formula & space group & theory & remark & result \\
\hline
Sc$_4$Te$_4$Se & #12 & r2SCAN+rVV10 & - & cell volume V (Z = 2) 469.8 Å³; volume per atom 26.10 Å³ \\
LuY$_2$CuS$_4$ & #123 & r2SCAN & - & unit cell volume 159.3 Å³; number of formula units Z 1 \\
Ta$_4$CoNi & #124 & r2SCAN & - & conventional cell volume 184.6 Å³; number of atoms in the cell 12; volume per atom 15.38 Å³ \\
Hf$_2$NiGa$_3$ & #166 & optPBE-vdW & - & volume of the unit cell (hexagonal axes) 291.2 Å³; number of atoms in the cell 18 \\
V$_3$Fe$_2$Si$_3$ & #63 & PBE & - & volume of the unit cell 404.8 Å³; number of atoms in the cell 32 \\
CaMgGe & #216 & LDA & - & unit cell volume (12 atoms) 289.7 Å³ \\
YPd$_2$Al & #194 & r2SCAN+SOC & - & unit-cell volume (Z = 2) 149.7 Å³ \\
Ga$_2$Al$_2$SbAs$_3$ & #42 & PET-OMat-S (machine-learned potential) & - & volume of the conventional unit cell 805.8 Å³; number of formula units Z 4; volume per atom 25.18 Å³ \\
RuCo$_2$PdSi$_8$ & #123 & RPBE & - & unit-cell volume (12 atoms) 175.0 Å³; volume per atom 14.59 Å³ \\
Mg$_3$Al$_2$P$_4$ & #15 & r2SCAN+D3(BJ) & - & unit-cell volume 695.7 Å³; number of atoms in the cell 36; volume per atom 19.33 Å³ \\
YPdAg$_4$ & #216 & r2SCAN & - & cell volume (24 atoms) 452.2 Å³ \\
Ti$_2$AlSi & #123 & MACE-MPA-0 (machine-learned potential) & - & conventional cell volume 60.21 Å³; number of atoms in the cell 4; volume per atom 15.05 Å³ \\
NpB$_2$C & #166 & r2SCAN & - & volume of the conventional unit cell (hexagonal axes) 409.7 Å³; number of atoms in the cell 36 \\
Ti$_6$Rh$_5$Pt & #71 & r2SCAN & - & unit cell volume 356.4 Å³; number of atoms in the cell 24 \\
Ni$_3$Sn$_4$ & #12 & r2SCAN & - & cell volume (Z = 2) 248.3 Å³ \\
Sc$_3$InGaN$_5$ & #107 & PBE & - & unit-cell volume 233.8 Å³; number of formula units Z 2 \\
GeZrO$_4$ & #65 & PBEsol & - & unit cell volume 135.5 Å³; number of formula units Z 2; volume per atom 11.29 Å³ \\
GeSi$_2$ & #53 & MACE-MPA-0 (machine-learned potential) & - & unit-cell volume (12 atoms) 255.7 Å³ \\
BaHCl & P4/nmm & r2SCAN & - & unit-cell volume (6 atoms) 140.1 Å³ \\
ytterbium aluminium garnet (Yb$_3$Al$_5$O$_{12}$) & - & r2SCAN & - & conventional cell volume 1691 Å³; number of formula units Z 8 \\
Ca$_2$LaBiO$_6$ & #148 & HISS & - & volume of the unit cell (hexagonal axes) 452.2 Å³; number of atoms in the cell 30 \\
Pt$_6$Te$_5$S & #155 & LDA & - & cell volume V (hexagonal axes) 723.1 Å³; number of atoms in the cell 36 \\
Mo$_2$ZnO$_4$ & #227 & PBEsol & - & cell volume V (Z = 8) 609.1 Å³ \\
PdAg2S & Cmcm & r2SCAN & - & conventional cell volume (Z = 4) 278.9 Å³ \\
BaSrTi2O6 & Fm-3m & PBE & - & unit cell volume 506.1 Å³; number of atoms in the cell 40; volume per atom 12.65 Å³ \\
TiSnO & P3m1 & rVV10 & - & unit cell volume 57.59 Å³; number of formula units Z 1 \\
AlCu & #156 & r2SCAN & - & cell volume V (4 atoms) 53.99 Å³ \\
ZnCdHg$_4$Se$_2$Te$_4$ & #5 & PBEsol & doubtful: it relaxed to a cell whose proportions differ from the given one's by over 8% & unit-cell volume (Z = 2) 670.1 Å³; volume per atom 27.92 Å³ \\
InGa$_6$As$_5$Sb$_2$ & #44 & PBEsol & - & cell volume V (Z = 2) 701.1 Å³; volume per atom 25.04 Å³ \\
Ag2CuAuGa8 & I4/mmm & vdW-DF-cx & - & volume of the unit cell (24 atoms) 438.7 Å³ \\
MoRu2Ni & P4/mmm & BEEF-vdW & - & unit cell volume 54.53 Å³; number of atoms in the cell 4; volume per atom 13.63 Å³ \\
SrGa$_2$As$_2$ & #194 & r2SCAN & - & cell volume 244.1 Å³; number of formula units Z 2 \\